C1 N2 Ta2 V4 (#5) was studied in DFT (PBEsol), where its wavenumber of the lowest-lying optical phonon at the Brillouin zone centre (negative if imaginary) equals 137.4 cm-1, its electron-phonon interaction constant lambda equals 0.330 and its electronic mean free path at room temperature equals 5.086 nm. Within DFT (PBEsol), Au1 Bi1 Rb2 (#63) is found to have a wavenumber of the lowest-lying optical phonon at the Brillouin zone centre (negative if imaginary) of 22.64 cm-1.